DFT results

compound & symmetry & theory & T$_{c}$ (anisotropic Eliashberg, r2SCAN) [K] \\
\hline
rhombohedral Pd$_{3}$BH & R3c & anisotropic Eliashberg theory in r²SCAN & 0.5 \\